Calculated properties

TiCdTl2O4 [Pmn21, no. 31] by r2SCAN+rVV10 => Ti–O nearest-neighbor distance 1.81 Å, Cd–O nearest-neighbor distance 2.16 Å, Tl–O nearest-neighbor distance 2.45 Å
BaFe2P2O7F2 [Pmmn, no. 59] by r2SCAN+U => P–O nearest-neighbor distance 1.52 Å, Fe–O nearest-neighbor distance 2.03 Å, Fe–F nearest-neighbor distance 2.27 Å, Ba–O nearest-neighbor distance 2.72 Å
Cu5PtPd6 [P2/m, no. 10] by r²SCAN => Pd–Cu nearest-neighbor distance 2.61 Å, Pd–Pt nearest-neighbor distance 2.68 Å
U2TlK3Te6 [C2/m, no. 12] by r2SCAN+rVV10 => U–Te nearest-neighbor distance 2.92 Å, Tl–Te nearest-neighbor distance 3.36 Å, K–Te nearest-neighbor distance 3.39 Å
Y5Lu3O12 [P1, no. 1] by r²SCAN => Lu–O nearest-neighbor distance 2.20 Å, Y–O nearest-neighbor distance 2.23 Å
Bi3In4 [R-3, no. 148] by r2SCAN+rVV10 => In–Bi nearest-neighbor distance 3.11 Å
In5Fe2Y4 [P2/m, no. 10] by r²SCAN => Fe–Fe nearest-neighbor distance 2.34 Å, Y–Fe nearest-neighbor distance 2.91 Å, Fe–In nearest-neighbor distance 2.92 Å, In–In nearest-neighbor distance 3.00 Å
PdY6Se5 [C2/m, no. 12] by r²SCAN => Y–Pd nearest-neighbor distance 2.79 Å, Y–Se nearest-neighbor distance 2.89 Å
Rb2Pu3O14Se2 [P-1, no. 2] by r²SCAN => Se–O nearest-neighbor distance 1.69 Å, Pu–O nearest-neighbor distance 1.77 Å, Rb–O nearest-neighbor distance 2.87 Å
NiCo [C2/m, no. 12] by r²SCAN => Co–Co nearest-neighbor distance 2.43 Å, Ni–Ni nearest-neighbor distance 2.43 Å
SnRu2Sc [Fm-3m, no. 225] by r²SCAN => Ru–Sn nearest-neighbor distance 2.76 Å, Sc–Ru nearest-neighbor distance 2.76 Å
Zn4B6O12S [I-43m, no. 217] by r²SCAN => B–O nearest-neighbor distance 1.48 Å, Zn–O nearest-neighbor distance 1.96 Å, Zn–S nearest-neighbor distance 2.26 Å
Al3Cu2IrHf3 [P-62m, no. 189] by r²SCAN => Cu–Al nearest-neighbor distance 2.49 Å, Ir–Al nearest-neighbor distance 2.59 Å, Hf–Ir nearest-neighbor distance 2.73 Å
AcAsO3 [P21/m, no. 11] by r²SCAN => As–O nearest-neighbor distance 1.77 Å, Ac–O nearest-neighbor distance 2.64 Å
Ag2ICl6 [C2/c] by r2SCAN+rVV10 => Ag–Cl nearest-neighbor distance 2.47 Å, I–Cl nearest-neighbor distance 2.47 Å
Zr2Ir2In [P4/mbm] by r²SCAN => Zr–Ir nearest-neighbor distance 2.73 Å, Ir–In nearest-neighbor distance 3.01 Å